With DFT (PBEsol), we obtain for orthorhombic CuNi$_{3}$Fe$_{2}$ (space group #65) a phonon-limited resistivity at 300 K along the best direction of 3.09 μΩ cm, a mean spin polarisation of a current that phonons alone scatter of 92 %, a size of the mean spin polarisation of a current that phonons alone scatter of 92 % and a largest spin polarisation along any direction of a current that phonons alone scatter of 94 %. Calculations on rhombohedral NiCa$_{4}$O$_{6}$ (space group #167) with r²SCAN+U and r²SCAN yield a strongest Raman line of 579 cm-1, a strongest Raman line percent of area of 38, a strongest Raman line efficiency of 2100 ×10⁻⁹ per cm per sr, a total Raman efficiency of 5500 ×10⁻⁹ per cm per sr and a mean electronic permittivity of 4.96. Calculations on Li2Ta2Se3S (space group P3m1) with WC yield a mean electron mass of 0.44 m_e. With PET-OMat-S (machine-learned potential), we obtain for K2NiF4-type Ca$_{2}$SiO$_{4}$ (+1% (100) biaxial strain) an energy relative to the unstrained cell of 2.009 meV/atom and a mean in-plane stress, positive in tension of 2.936 GPa.